Computed values

Within DFT-PBEsol, V₄Pt₅Pd intermetallic in No. 123 is found to have a unit-cell volume (Z = 1) of 139.6 Å³.

Within vdW-DF3-opt2, the zirconium iodide ZrI₃ in No. 59 is found to have a unit-cell volume of 586.7 Å³ and a number of formula units Z of 4.

the cesium lanthanum zirconium selenide Cs₂La₂ZrSe₆ in No. 12 was studied in r2SCAN+rVV10, where its unit-cell volume equals 788.0 Å³, its number of formula units Z equals 2 and its volume per atom equals 35.82 Å³.

the gallium aluminum nitride Ga₂AlN₃ in No. 186 was studied in DFT-PBEsol, where its unit-cell volume equals 133.0 Å³, its number of atoms in the cell equals 12 and its volume per atom equals 11.08 Å³.

Pb₃S₂Se in No. 71 was studied in PET-OMat-S (machine-learned potential), where its unit-cell volume equals 336.8 Å³ and its number of atoms in the cell equals 12.

ScTa₂ intermetallic in No. 227 was studied in DFT-PBEsol, where its unit-cell volume equals 479.4 Å³, its number of atoms in the cell equals 24 and its volume per atom equals 19.98 Å³.

In₂B₂Al₃As₇ in No. 160 was studied in DFT-r2SCAN, where its unit-cell volume (hexagonal axes, 42 atoms) equals 918.0 Å³ and its volume per atom equals 21.86 Å³.

the magnesium manganese germanide MgMn₄Ge₃ in No. 129 was studied in DFT-r2SCAN, where its unit-cell volume equals 792.0 Å³ and its number of formula units Z equals 6.

BTe in No. 147 was studied in r2SCAN+rVV10, where its unit-cell volume (Z = 8) equals 341.0 Å³ and its volume per atom equals 21.31 Å³.

ZrO2 in P42/nmc was studied in vdW-DF-cx, where its unit-cell volume equals 67.32 Å³ and its number of formula units Z equals 2.

Within rigid-ion Morse (force field), Sn₂GeSiO₈ in No. 35 is found to have a unit-cell volume of 248.4 Å³ and a number of atoms in the cell of 24.

the hafnium nitride Hf₅N₂ in No. 166 was studied in DFT-r2SCAN, where its unit-cell volume (hexagonal axes) equals 346.5 Å³, its number of formula units Z equals 3 and its volume per atom equals 16.50 Å³.

LaPd₂ intermetallic in No. 191 was studied in DFT-PBE, where its unit-cell volume equals 69.78 Å³ and its number of formula units Z equals 1.

the strontium iron iridium oxide SrFeIrO₆ in No. 149 was studied in DFT-r2SCAN, where its unit-cell volume (Z = 1) equals 118.1 Å³.

Within DFT-r2SCAN, Sc3TeSe in P21/m is found to have a unit-cell volume of 237.1 Å³ and a number of formula units Z of 2.

CuNi3O4 in I4/mmm was studied in DFT-r2SCAN, where its unit-cell volume equals 145.4 Å³, its number of atoms in the cell equals 16 and its volume per atom equals 9.090 Å³.

Se in No. 221 was studied in DFT (LDA), where its unit-cell volume (1 atom) equals 21.30 Å³ and its volume per atom equals 21.30 Å³.

BiAsO₄ in No. 141 was studied in r2SCAN+rVV10, where its unit-cell volume (24 atoms) equals 338.2 Å³.

Within r2SCAN+SOC, Mg₃Hg₃S₅Te in No. 156 is found to have a unit-cell volume (12 atoms) of 307.2 Å³.

LiNiPtGa4 in P4/mmm was studied in DFT-r2SCAN, where its unit-cell volume (7 atoms) equals 100.5 Å³.

the barium aluminum niobium oxide Ba₂AlNbO₆ in No. 186 was studied in DFT-r2SCAN, where its unit-cell volume equals 270.4 Å³ and its number of atoms in the cell equals 20.

Within DFT-HSE06, Lu₃K₃Se₄S₂ in No. 12 is found to have a unit-cell volume (Z = 2) of 659.4 Å³.

Within EAM (force field), CoNi intermetallic in No. 187 is found to have a unit-cell volume (2 atoms) of 22.10 Å³.

Within PET-MAD-S 1.6 (machine-learned potential), the indium aluminum antimonide InAl₃Sb₄ in No. 25 is found to have a unit-cell volume (8 atoms) of 235.0 Å³ and a volume per atom of 29.38 Å³.